| crystal | symmetry | method | result |
|---|---|---|---|
| Li2O | Pnma | r²SCAN | unit cell volume 90.84 Å³; number of formula units Z 4 |
| ZnGa2Al4 | R-3m | r²SCAN | unit cell volume (hexagonal axes, 21 atoms) 336.6 Å³ |